Calculated properties

## rhombohedral BeB<sub>12</sub>C<sub>2</sub> (R-3m, rhombohedral), (10-14) slab, terminated by 3 B, with 3 B and C beneath and, on the other side, Be-terminated, with 3 B beneath
r2SCAN meta-GGA results
average isotropic surface stress (positive = tensile): 0.2 N/m

## monoclinic Li(O<sub>2</sub>)<sub>4</sub> (P2/m, monoclinic), (010) slab, terminated by 2 O, with 2 O and LiO<sub>2</sub> beneath and, on the other side, terminated by 2 O, with LiO<sub>2</sub> beneath
r²SCAN+rVV10 results
average isotropic surface stress (positive = tensile): 0.0 N/m